Calculated properties

K2AgFeH6 (P4/mmm); DFT (PBE); volume of the conventional unit cell (10 atoms): 123.5 Å³
LuTa2Ru3 (P4/mmm); r2SCAN meta-GGA; volume of the conventional unit cell: 99.05 Å³; number of atoms in the cell: 6; volume per atom: 16.51 Å³
monoclinic manganese(III) oxyhydroxide (Pc, no. 7); r2SCAN meta-GGA; volume of the conventional unit cell (Z = 2): 65.52 Å³
hexagonal VSSe (P-6m2, no. 187); PBE+D3(BJ); volume of the conventional unit cell (6 atoms): 106.7 Å³; volume per atom: 17.78 Å³